1. (100) RbLiZnO2 surface (C2/m), t_film = 14.3 Å: r2SCAN+D3(BJ) surface energy 0.83 J m-2
2. (107) Co3NiPt5 surface (I4mm): r²SCAN surface energy 1.88 J m-2
3. (10-10) Ba3Bi2TeO9 surface (P-3c1): r²SCAN surface energy 0.74 J m-2
4. (112) Fe5Sn2B surface (I4/mcm): r²SCAN (remark: perhaps lowered by a distortion) surface energy 0.82 J m-2
5. (110) TaSe4 surface (P4/mcc), Se termination above Se and Ta: r²SCAN surface energy 0.06 J m-2
6. (100) Pd2Ge3 surface (Pnma), t_film = 8.4 Å: rev-vdW-DF2 (remark: doubtful: it includes the strain energy of another functional's geometry) surface energy 1.54 J m-2
7. (103) Mg2CdZnS4 surface (I-42m): r²SCAN surface energy 0.74 J m-2
8. (111) Cd6BeNiCr16S32 surface (Cm): r²SCAN (remark: may be polar) surface energy 0.92 J m-2
9. MgGa2SiN4 (I-42m), (112) surface: r²SCAN (remark: may be polar) surface energy 2.77 J m-2
10. (210) Sr2BN2I surface (P21/m), 2 N termination above SrN2: r²SCAN surface energy 0.45 J m-2
11. (10-12) Ta4GaC3 surface (P63/mmc): r²SCAN surface energy 2.39 J m-2
12. (310) Sc3Os4Sn surface (Im-3m): r²SCAN surface energy 2.06 J m-2